Calculated properties

Ga4SnS7 (Pmn21)
functional: r²SCAN
mean Bader basin volume (Ga): 12.4 Å³
mean Bader basin volume (Sn): 30.7 Å³
mean Bader basin volume (S): 29.2 Å³

orthorhombic Y2HfCu4Ge4 (Immm, No. 71)
functional: r²SCAN
remark: metallic, and in good metals electrons carry most of the heat
bulk over shear modulus: 1.55
longitudinal sound speed: 5.21 km/s
transverse sound speed: 3.06 km/s
mean sound speed: 3.40 km/s
Debye temperature: 395 K
minimum lattice thermal conductivity: 0.96 W/(m K)

BiIn3Te4 (I4/mmm)
functional: r²SCAN+rVV10
bulk modulus: 47 GPa

hexagonal Pt2NbGa (P6_3/mmc, No. 194)
functional: r²SCAN
states at Fermi level with spin-orbit coupling: 0.56 per eV per atom

Ta4Mo2C3 (P3m1)
functional: PET-OMat-S (machine-learned potential)
lowest optical phonon at the zone centre (negative if imaginary): 46.64 cm⁻¹

K3Se2S (P-62m)
functional: r²SCAN+rVV10
mean Bader basin volume (K): 22.8 Å³
mean Bader basin volume (Se): 42.2 Å³
mean Bader basin volume (S): 36.7 Å³

monoclinic C18H6Mn3O12 (P2_1/c, No. 14)
functional: r²SCAN+rVV10
mean Bader charge (Mn): 1.60 e
mean Bader charge (H): 0.09 e
mean Bader charge (C): 0.56 e
mean Bader charge (O): -1.29 e

cubic ScNi4Ir (F-43m, No. 216)
functional: r²SCAN
remark: metallic, and in good metals electrons carry most of the heat
bulk over shear modulus: 2.07
longitudinal sound speed: 5.65 km/s
transverse sound speed: 3.06 km/s
mean sound speed: 3.41 km/s
Debye temperature: 439 K
minimum lattice thermal conductivity: 1.2 W/(m K)

orthorhombic LaAu2Zn (Pnma, No. 62)
functional: r²SCAN
quadrupole coupling size (Zn): 9.33 MHz
highest NQR line (Zn): 2.72 MHz

Sr3SeTe2 (P-3m1)
functional: HSE06
calculated band gap: 2.5 eV

rhombohedral Ca2Hf7O16 (R-3, No. 148), (01-12) surface, top layer O, then O and Hf, from the bulk band edges
functional: r²SCAN
surface electron affinity: 1.5 eV

GaAl2BAs4 (Amm2)
functional: r²SCAN
lowest optical phonon at the zone centre (negative if imaginary): 65.27 cm⁻¹
mean lattice thermal conductivity at 300 K: 29.75 W/(m K)
mean lattice thermal conductivity at 300 K with a single isotope of each element: 30.23 W/(m K)

monoclinic Ca6FeN5 (C2, No. 5), (100) surface
functional: r²SCAN
surface ionization energy: 2.9 eV

Ti2NbC2Si (P63mc)
functional: r²SCAN
density of states within about 0.4 eV of the Fermi level: 0.300 states/eV per atom

cubic LiScPt (F-43m, No. 216)
functional: r²SCAN
shear modulus: 19 GPa
Young's modulus: 53 GPa

monoclinic KAuO2 (potassium aurate) (C2/m, No. 12)
functional: HLE17
hole mass (harmonic mean over directions): 2.064 m_e

LaFeCo2 (R-3m)
functional: r²SCAN
shear modulus: 21.0 GPa
Young's modulus: 58.2 GPa
Poisson ratio: 0.39
density: 7.06 g/cm³
hydrostatic bulk modulus: 85.0 GPa
universal anisotropy index: 4.0

monoclinic LaAs2P3 (P2_1/m, No. 11), substitutional Si impurity at the P site, site 4f at 0.38 0.59 0.02, in the growth that favours it most
functional: r²SCAN with HSE06 band edges
formation energy with Fermi level in mid gap: 0.43 eV

tetragonal Al2GeTe (I-42d, No. 122), at 4 GPa
functional: r²SCAN
bulk modulus: 73 GPa

rhombohedral Ti3NbS6 (R-3, No. 148)
functional: r²SCAN
quadrupole coupling size (S): 2.34 MHz
highest NQR line (S): 1.29 MHz

PrH2 (111)/Ga7Te10 (01-12) interface
functional: r²SCAN+rVV10
remark: this method failed a lab check: work of separation
work of separation: 1.28 J/m²

Cu3Sn (P63/mmc), +1.5% biaxial strain in the (11-20) plane
functional: r²SCAN
lattice constant a: 5.573 Å
lattice constant c: 4.302 Å
density: 9.035 g/cm³
mean distance to the nearest neighbour: 2.606 Å
shortest distance from Cu to its first shell of neighbours: 2.563 Å
longest distance from Cu to its first shell of neighbours: 2.998 Å
expt.: unstrained Cu3Sn (phase not stated): density = 8.9 g/cm³ (298 K)

triclinic C8H16CuN8Pt (P-1, No. 2)
functional: r²SCAN+rVV10
mean spins with what they induce (Cu): 1 μB

triclinic C9H12ClN (P-1, No. 2)
functional: r²SCAN+rVV10
quadrupole coupling size (Cl): 1.77 MHz
highest NQR line (Cl): 0.989 MHz

Ta2WMo (P4mm), (110) surface, 9.0 Å film
functional: r²SCAN
work function: 4.7 eV

cubic Ti3Hg3O (Fd-3m, No. 227), (100) surface
functional: r²SCAN+rVV10
remark: perhaps lowered by a distortion
surface energy: 0.9 J/m²

Pr2O2Se (01-11)/Ge (100) interface, fit 2
functional: r²SCAN+rVV10
work of separation: 0.825 J/m²
shortest distance across: 2.09 Å
interface dipole: -1.68 eV

tetragonal CaV2Ir2 (I4/mmm, No. 139)
functional: r²SCAN+SOC
magnetic anisotropy constant: 6.04 MJ/m³

LaRh3Ga2 (P6/mmm)
functional: r²SCAN
width of hyperbolic range: 0.00 eV
mean interband ε2 from 800 to 2500 nm: 33

monoclinic ordered In0.2Ga0.8Sb0.4P0.6 (Cm, No. 8)
functional: PET-MAD-S 1.6+D3(BJ) (machine-learned potential)
energy of formation: -0.3 eV per atom

rhombohedral Co3Sb4O6F6 (R3, No. 146)
functional: r²SCAN+U and HSE06
remark: signs depend on the cell's orientation
piezoelectric strain coefficient (d11): 1.9 pC/N
piezoelectric strain coefficient (d14): -3.2 pC/N
piezoelectric strain coefficient (d15): -15.2 pC/N
piezoelectric strain coefficient (d22): 8.3 pC/N
piezoelectric strain coefficient (d31): -4.6 pC/N
piezoelectric strain coefficient (d33): 8.7 pC/N

tetragonal RuNi2Si3 (P4/mmm, No. 123), on the lattice of RuNi2Ga3
functional: r²SCAN
density of states within about 0.2 eV of the Fermi level: 0.291 states/eV per atom